Task: estimate the r²SCAN result for half-Heusler YNiBi (F-43m).
Answer: band gap's slope at 300 K (by thermal expansion) -0.01 meV/K, band gap's zero point shift (by thermal expansion) -1 meV and band gap's shift at 300 K (by thermal expansion) -4 meV

Task: estimate the r²SCAN+U result for NiMn3Sn2(PO4)6 (P1).
Answer: nearest neighbours (P–O) 1.48 Å, nearest neighbours (Mn–O) 1.87 Å, nearest neighbours (Ni–O) 1.95 Å and nearest neighbours (Sn–O) 2.05 Å

Task: estimate the r²SCAN result for a randomly substituted solid solution of BaxCa1−xZn2Si2 (x = 0.25) (I4/mmm).
Answer: formation energy -0.33 eV per atom

Q: What does HSE06 give for K6O3Cl (P21/m)?
A: The calculated least direct gap is 0.18 eV.

Q: What does HSE06 give for LiCrGeO4 (Imma)?
A: The calculated least direct gap is 4.97 eV.

Task: estimate the r²SCAN result for RhPd2Ag (P4/mmm).
Answer: magnetic moment 0.48 μB per atom

Q: What does r²SCAN+SOC give for Ag2HgSnS3Se (Cm) (-2% uniaxial strain parallel to [010])?
A: The volume is 25.2 Å³ per atom.

Task: estimate the r²SCAN+U result for Mn2VSbO6 (P21/c).
Answer: rms displacement at 298 K (Mn, a) 0.081 Å, rms displacement at 298 K (Mn, b) 0.078 Å, rms displacement at 298 K (Mn, c) 0.086 Å, rms displacement at 298 K (V, a) 0.059 Å, rms displacement at 298 K (V, b) 0.057 Å and rms displacement at 298 K (V, c) 0.060 Å

Q: What does r²SCAN+rVV10 shifted to the HSE06 gap give for RbLi2As (Pmmn)?
A: The calculated onset above band gap is 0.54 eV, the onset of direct absorption at 10 per μm is 2.59 eV, the direct absorption at 589 nm is 2.8 per μm and the efficiency of an ideal solar cell 0.5 μm thick by direct absorption is 22.0 %.

Q: What does r²SCAN with HSE06 band edges give for Al on Zr's site in La2Zr2O7 (C2/m) (in the growth that favours it most) (remark: further charges may be stable)?
A: The formation energy with Fermi level at valence band top (charge +1) is 1.38 eV, the formation energy with Fermi level at valence band top (charge 0) is 2.46 eV and the formation energy with Fermi level at valence band top (charge -1) is 3.57 eV.

Q: What does r²SCAN with HSE06 band edges give for As on Si's site in BaSi4O9 (P321) (site 1a at 0 0 0, in the growth that favours it most)?
A: The formation energy with Fermi level at valence band top (charge +1) is -2.29 eV, the formation energy with Fermi level at valence band top (charge 0) is 1.86 eV and the formation energy with Fermi level at valence band top (charge -1) is 5.40 eV.

Task: estimate the r²SCAN+rVV10 result for VS3 (P21/m).
Answer: mean phonon frequency (V) 261 cm-1 and mean phonon frequency (S) 267 cm-1

Q: What does r²SCAN+rVV10 give for Sm3Au3Sb4 (I-43d)?
A: The formation energy is -1.00 eV per atom.

Task: estimate the HSE06 on a learned potential's paths result for Se migration by the interstitial mechanism in CdZnSe2 (P-4m2) (path: the easiest).
Answer: migration barrier 0.42 eV

Q: What does r²SCAN+rVV10 with HSE06 band edges give for TaMoN (001) [P4/nmm] deposited on AlP (110) [F-43m] (remark: this method failed a lab check: a barrier's change between two metals on one substrate)?
A: The electron barrier is 0.86 eV and the hole barrier is 1.40 eV.

Task: estimate the r²SCAN result for NiRh4Ir2Pt2 (C2/m).
Answer: electrons per atom (filled shells, Pt 5d) 8.8 and band centre from the Fermi level (filled shells, Pt 5d) -4.08 eV